Simulation summary

CaIrSi [No. 129] by r2SCAN => interband ε2 (0.5 eV) 8.4, interband ε2 (0.75 eV) 2.4, interband ε2 (1 eV) 6.5, interband ε2 (1.25 eV) 16, interband ε2 (1.5 eV) 25, interband ε2 (2 eV) 14
Ni<sub>3</sub>InAs [No. 57] by r2SCAN => interband ε2 (0.5 eV) 82, interband ε2 (0.75 eV) 52, interband ε2 (1 eV) 39, interband ε2 (1.25 eV) 29, interband ε2 (1.5 eV) 21, interband ε2 (2 eV) 15
Mg<sub>3</sub>NbPt<sub>12</sub> [No. 123] by r2SCAN => interband ε2 (3 eV) 16, interband ε2 (5 eV) 5.8
TaNb<sub>2</sub>Mn [No. 139] by r2SCAN => interband ε2 (3 eV) 23, interband ε2 (5 eV) 14
Ca<sub>4</sub>Pd<sub>3</sub> [No. 166] by r2SCAN => interband ε2 (3 eV) 5.3, interband ε2 (5 eV) 4.0
Ca<sub>2</sub>TiPt<sub>3</sub>Ge<sub>4</sub> [No. 115] by r2SCAN => interband ε2 (0.5 eV) 64, interband ε2 (0.75 eV) 38, interband ε2 (1 eV) 26, interband ε2 (1.25 eV) 21, interband ε2 (1.5 eV) 18, interband ε2 (2 eV) 21
Co3Pt5 [P4/mmm] by r2SCAN => interband ε2 (3 eV) 13, interband ε2 (5 eV) 6.2
La<sub>2</sub>Ni<sub>4</sub>PtAs<sub>3</sub> [No. 115] by r2SCAN => interband ε2 (3 eV) 10, interband ε2 (5 eV) 8.4
Mn2Sn [P63/mmc] by r2SCAN => interband ε2 (3 eV) 14, interband ε2 (5 eV) 8.8
Zr<sub>6</sub>MnCu [No. 139] by r2SCAN => interband ε2 (0.5 eV) 96, interband ε2 (0.75 eV) 75, interband ε2 (1 eV) 49, interband ε2 (1.25 eV) 39, interband ε2 (1.5 eV) 31, interband ε2 (2 eV) 19
YAgSn<sub>2</sub> [No. 123] by r2SCAN => interband ε2 (3 eV) 12, interband ε2 (5 eV) 7.2
Y<sub>3</sub>Pd<sub>20</sub>P<sub>6</sub> [No. 225] by r2SCAN => interband ε2 (3 eV) 11, interband ε2 (5 eV) 6.7